DFT results

* MnCr2S4 in C2/m, at 300 K: r2SCAN lattice thermal conductivity (a) 4.1 W/(m K), lattice thermal conductivity (b) 8.7 W/(m K), lattice thermal conductivity (c) 5.3 W/(m K)
* amorphous indium zinc tungsten oxide (In0.82Zn0.12W0.06O1.53): r2SCAN+rVV10 (remark: a learned potential made the glass) Cahill-Pohl minimum thermal conductivity at 300 K 0.86 W/(m K), Cahill-Pohl minimum thermal conductivity at high temperature 0.95 W/(m K), longitudinal speed of sound 4.81 km/s, transverse speed of sound 2.35 km/s
* PtGe2 on top of CdTe(110): r2SCAN with HSE06 band edges (remark: this method failed a lab check: a barrier's change between two contacts on one III–V crystal; this method failed a lab check: a barrier's change between two nitrides or other such compounds on Si or Ge) electron barrier 0.296 eV, hole barrier 0.947 eV
* IrNa3O4 in No. 65: r2SCAN bulk over shear modulus 1.65, longitudinal sound speed 5.19 km/s, transverse sound speed 3.00 km/s, mean sound speed 3.33 km/s, Debye temperature 439 K, minimum lattice thermal conductivity 1.2 W/(m K)
* La2Na2O12TaV3 in No. 5: r2SCAN theoretical band gap with spin-orbit coupling 0.17 eV
* Cs2KSb in No. 194: r2SCAN+rVV10 distance to the next valence band 0.00 eV
* CuMnNi14 in No. 123: r2SCAN with spin–orbit coupling spin magnetisation 0.89 T
* La2NiIr4Ga3 in P-4m2: r2SCAN states at the Fermi level 0.56 per eV per atom
* Al8Fe4Tb in No. 139: r2SCAN nearest neighbours (Fe–Fe) 2.50 Å, nearest neighbours (Fe–Al) 2.52 Å, nearest neighbours (Tb–Al) 2.98 Å
* Cl6CuMg2 in No. 12: r2SCAN+U+rVV10 field gradient Vzz (Cu) 22.0 ×10²¹ V/m², field gradient's asymmetry (Cu) 0.04, quadrupole coupling size (Cu) 117 MHz, highest NQR line (Cu) 58.5 MHz, field gradient Vzz (Mg) -0.75 ×10²¹ V/m², field gradient's asymmetry (Mg) 0.36
* NbV3W2 in No. 156: RPA@r2SCAN formation energy -0.02 eV per atom
* BiO3Y in No. 62: HSE06 electronic permittivity 4.83, refractive index 2.20, birefringence 0.069, reflectance below the gap 0.140, electronic polarisability 10.1 Å³ per formula unit
* PuAl2 in P6/mmm: r2SCAN (remark: not the ground state; doubtful: it relaxed to a cell whose proportions differ from the given one's by over 8%) density of states within about 0.2 eV of the Fermi level 0.778 states/eV per atom, mean Fermi velocity 3.064 10⁵ m/s, spin polarisation near the Fermi level 22.34 %, largest spin moment on one atom 5.278 μB
* Rb2IrBr2Cl4 in I4/mmm, 193Ir Mössbauer spectrum: r2SCAN+rVV10 isomer shift against Ir metal (Ir) -1.15 mm/s
* spinel Cr2HgO4: r2SCAN+U effective density of valence states at 300 K 1.7e+21 per cm³, distance to the next valence band of its spin 0.00 eV, distance to the valence top of the other spin 0.90 eV
* monoclinic HfO2 in P21/c, C on O's site next to S on O's site: HSE06 (remark: the host may rearrange around C_O–S_O(+8); C_O–S_O(+8) may not be converged; a level of C_O–S_O may be missing; shallow levels aren't counted) highest stable charge 8 e